Simulation summary

compound & space group & method & result \\
\hline
CaSnF6 & Fm-3m & DFT (r2SCAN) & energy above the ground-state hull 0.0 meV/atom; E_coh 4.65 eV atom⁻¹; calculated density 3.03 g/cc; formation energy per atom including spin-orbit coupling -3.315 eV atom⁻¹ \\
La3ONSe2 & C2/m & DFT (r2SCAN) & energy above the ground-state hull 6 meV/atom; E_coh 6.08 eV atom⁻¹; calculated density 5.91 g/cc \\